DFT results

According to r2SCAN meta-GGA, tetragonal CaAuGa3 (I4mm, no. 107) has an incompressibility of 74 GPa. At the r2SCAN meta-GGA level, tetragonal CuGa5Se8 (P-42m, no. 111) shows an incompressibility of 46 GPa. According to r2SCAN meta-GGA, monoclinic dibismuth trisulfate (C2/c, no. 15) has an incompressibility of 40 GPa. At the r2SCAN meta-GGA level, tetragonal ScIr2Zn (P4/mmm, no. 123) shows an incompressibility of 199 GPa. According to r2SCAN meta-GGA, orthorhombic LiLa2O3 (Immm, no. 71) has an incompressibility of 127 GPa. According to r2SCAN meta-GGA, HfCu2As2 (P-3m1) has an incompressibility of 121 GPa. At the r²SCAN+rVV10 level, monoclinic RbAg2IBr2 (P21/m, no. 11) shows an incompressibility of 14 GPa. According to PET-MAD-S 1.6 (machine-learned potential), orthorhombic Mg4N2HF (Imma, no. 74) has an incompressibility of 96 GPa.